{"formula": "LuCuO2(01-15) slab", "sg": "R-3m, no. 166", "case": "top layer half a plane of LuO2, then Cu", "xc": "r2SCAN", "Lu surface-atom displacement along the outward normal, referenced to the slab center [Å]": -0.27}
{"formula": "orthorhombic magnesium tin nitride(010) slab", "case": "top layer MgSnN2, then MgSnN2, pattern: 1 of 2 that end so", "xc": "r2SCAN", "N surface-atom displacement along the outward normal, referenced to the slab center [Å]": -0.01, "Mg surface-atom displacement along the outward normal, referenced to the slab center [Å]": -0.10, "Sn surface-atom displacement along the outward normal, referenced to the slab center [Å]": -0.21}
{"formula": "Pd21Ge8(110) slab", "sg": "I41/a, no. 88", "case": "top layer Pd, then Ge", "xc": "r2SCAN", "Pd surface-atom displacement along the outward normal, referenced to the slab center [Å]": -0.23}
{"formula": "U2Ir2Sn", "sg": "P4/mbm", "case": "(201) surface, ending in Ir over U", "xc": "r2SCAN", "Ir surface-atom displacement along the outward normal, referenced to the slab center [Å]": -0.39}
{"formula": "MgZr3N(111) slab", "sg": "Pm-3m, no. 221", "case": "top layer half a plane of N, then MgZr3", "xc": "r2SCAN", "N surface-atom displacement along the outward normal, referenced to the slab center [Å]": -0.53}
{"formula": "TiW", "sg": "Pmmn", "case": "(001) surface, ending in 2 Ti over TiW", "xc": "r2SCAN", "Ti surface-atom displacement along the outward normal, referenced to the slab center [Å]": -0.12}
{"formula": "K4ThMo4O16(001) slab", "sg": "I41/a, no. 88", "case": "top layer 2 O, then 2 O and 4 O", "xc": "r2SCAN", "O surface-atom displacement along the outward normal, referenced to the slab center [Å]": -0.01}
{"formula": "KAuO2", "sg": "Pmmm", "case": "(011) surface, ending in O over KAu", "xc": "r2SCAN", "O surface-atom displacement along the outward normal, referenced to the slab center [Å]": -0.24}